* HfVAl (space group Imma): r²SCAN magnitude of e²qQ/h at the V site 1.86 MHz, frequency of the uppermost V NQR line 0.397 MHz, principal component of the electric field gradient at the aluminum site 2.78 ×10²¹ V/m², η_Q(Al) 0.61, magnitude of e²qQ/h at the Al site 9.86 MHz, frequency of the uppermost Al NQR line 2.78 MHz
* Mg2In3Sn (space group Fmmm): r²SCAN unscreened free-carrier plasma energy ħω_p 6.72 eV, minimum unscreened plasma energy over polarizations 5.64 eV, ħω of the lowest plasmon 11.90 eV, plasmonic quality factor −ε_1/ε_2 at 633 nm 2.1, solar-weighted absorptance of an optically thick sample 15 %, luminous transmittance of a 10 nm thick film 19 %